With r²SCAN (on a learned potential's structures, which DFT didn't relax again where its forces were small, with any size correction from that potential's own relaxations), we obtain for Sc$_3$BO$_6$ (Cmc2$_1$) (ion: O, by: vacancy, directions: 3) (remark: here with no correction for the supercell's size) an activation barrier for oxygen vacancy migration in three dimensions of 1.01 eV.